At the HSE06 level, the calcium–calcium complex (Ca(Hf)–Ca(Hf)) in monoclinic HfO2 [P21/c] shows a complex binding energy (Ca(Hf) (q = -2) + Ca(Hf) (q = -2) -> (Ca(Hf)-Ca(Hf)) (q = -4), positive if bound) of -0.77 eV.